formula; theory; remark; result
1L WSSe (S side down) in contact with titanium diselenide; r2SCAN+rVV10; -; "unrelaxed work of separation 0.278 J/m²; spacing 3.37 Å; work function of the contact 5.52 eV; change of vacuum level on adding the sheet -0.819 eV"
1L tin monosulfide in contact with tantalum disulfide; r2SCAN+rVV10; -; "unrelaxed work of separation 0.443 J/m²; spacing 2.93 Å; work function of the contact 6.11 eV; change of vacuum level on adding the sheet -1.13 eV"
1L arsenene in contact with magnesium(10-10); r2SCAN+rVV10; -; "unrelaxed work of separation 0.545 J/m²; spacing 2.64 Å; work function of the contact 3.836 eV"
1L tin selenide in contact with niobium carbide (100); r2SCAN+rVV10; the sheet didn't stay whole; "unrelaxed work of separation 0.760 J/m²; spacing 2.95 Å; work function of the contact 3.67 eV; change of vacuum level on adding the sheet 0.106 eV"
1L platinum diselenide in contact with antimony(0001); r2SCAN+rVV10; -; "unrelaxed work of separation 0.282 J/m²; spacing 3.228 Å; work function of the contact 4.151 eV; change of vacuum level on adding the sheet 0.385 eV"
1L tungsten disulfide in contact with aluminum(110); r2SCAN+rVV10; -; "unrelaxed work of separation 0.550 J/m²; spacing 2.55 Å; work function of the contact 3.99 eV"
1L molybdenum disulfide in contact with niobium(110); r2SCAN+rVV10; -; "unrelaxed work of separation 2.410 J/m²; spacing 1.971 Å; work function of the contact 4.684 eV; change of vacuum level on adding the sheet 0.213 eV"
1L tungsten diselenide in contact with HfSiS; r2SCAN+rVV10; -; "unrelaxed work of separation 0.303 J/m²; spacing 3.43 Å; work function of the contact 4.70 eV; change of vacuum level on adding the sheet 0.0329 eV"
1L WSSe (S side down) in contact with tantalum nitride (100); r2SCAN+rVV10; -; "unrelaxed work of separation 1.44 J/m²; spacing 2.66 Å; work function of the contact 3.12 eV; change of vacuum level on adding the sheet 0.720 eV"
1L tin selenide in contact with lead(111); r2SCAN+rVV10; -; "unrelaxed work of separation 0.498 J/m²; spacing 3.254 Å; work function of the contact 3.826 eV; change of vacuum level on adding the sheet 0.090 eV"
1L germanium selenide in contact with tungsten(100); r2SCAN+rVV10; the sheet didn't stay whole; "unrelaxed work of separation 5.560 J/m²; work function of the contact 4.197 eV; change of vacuum level on adding the sheet 0.291 eV"
1L tungsten diselenide in contact with zirconium carbide (100); r2SCAN+rVV10; -; "unrelaxed work of separation 0.521 J/m²; spacing 3.164 Å; work function of the contact 4.098 eV; change of vacuum level on adding the sheet -0.032 eV"